Simulation summary

Formula	Symmetry	Theory	Result
La5Pd2As	I4/mcm	r2SCAN	ρλ figure of merit along the worst transport axis 43.5 ×10⁻¹⁶ Ω m²; spin polarisation of the current -9 %
Y4GeAs2	I-42d	r2SCAN	DOS-weighted average of E − E_F over occupied As 4s states -11.36 eV; number of electrons in occupied 4p states per As atom 3.9; DOS-weighted average of E − E_F over occupied As 4p states -3.38 eV